First-principles data

Calculations on cubic boron arsenide (F4̄3m) (under biaxial strain of -3% in the (001) plane) with GGA-PBEsol yield a hole mass (harmonic mean over directions) of 0.223 m_e, an energy relative to the unstrained cell of 25.60 meV/atom and a mean in-plane stress, positive in tension of -10.46 GPa.

Calculations on SnO2 (P6222) with r²SCAN (remark: doubtful) yield a hole mass (harmonic mean over directions) of 6.293 m_e.

With GGA-PBE, we obtain for ordered W₀.₅Mo₀.₅O₃ (Amm2) (+2.25% shear, axes [010] and [001]) (remark: doubtful) a hole mass (harmonic mean over directions) of 1.625 m_e.

With GGA-PBE, we obtain for ordered Mg₀.₅Cd₀.₅Ga₂O₄ (F4̄3m) (remark: doubtful) a hole mass (harmonic mean over directions) of 3.608 m_e.

Calculations on AlB₂N₃ (I4̄m2) with MS2 (remark: doubtful) yield a hole mass (harmonic mean over directions) of 0.777 m_e.

With GGA-PBEsol, we obtain for B4 zinc oxide (under biaxial strain of -2.25% in the (0001) plane) a hole mass (harmonic mean over directions) of 0.408 m_e, a shear modulus (Hill average) of 37.44 GPa, a Young's modulus (Hill average) of 104.2 GPa, an elastic constant C11 of 205.2 GPa and an elastic constant C12 of 134.2 GPa. Experiment gives unstrained ZnO (P63mc) a C12 of 117.7 GPa (300 K). Experiment gives unstrained ZnO (wurtzite, P63mc) a hole mass of 0.59 m_e, a shear modulus of 46.3 GPa (single crystal, 298 K, Hill average from single-crystal constants, ultrasonic pulse) and a Young's modulus of 126 GPa (Voigt average from measured single-crystal stiffnesses). Experiment gives unstrained ZnO (zincite, P63mc) a C11 of 209.7 GPa (single crystal, 298 K).

With PBE+D4, we obtain for MgZn₂Se₃ (I4̄m2) a hole mass (harmonic mean over directions) of 0.301 m_e.

Calculations on SrZnPF (P4/nmm) with GGA-PBEsol (remark: doubtful) yield a hole mass (harmonic mean over directions) of 0.423 m_e.

With GGA-PBE, we obtain for tetragonal PbTiO3 (P4mm) (at 5 GPa) a hole mass (harmonic mean over directions) of 0.474 m_e.

Calculations on strontium carbide-II (C2/c) (uniaxial [001] strain of -1%) with GGA-PBE yield a hole mass (harmonic mean over directions) of 3.038 m_e, an energy relative to the unstrained cell of 0.125 meV/atom and a uniaxial stress, positive in tension of -0.170 GPa.

With WC, we obtain for Al2NP (Pmc21) a hole mass (harmonic mean over directions) of 0.442 m_e.

With optB88-vdW, we obtain for 3C-SiC (F-43m) (-0.8% uniaxial strain along [110]) a hole mass (harmonic mean over directions) of 0.506 m_e, an energy relative to the unstrained cell of 0.979 meV/atom and a uniaxial stress, positive in tension of -3.769 GPa. In experiments on unstrained SiC (3C, F-43m), the hole mass is 0.45 m_e.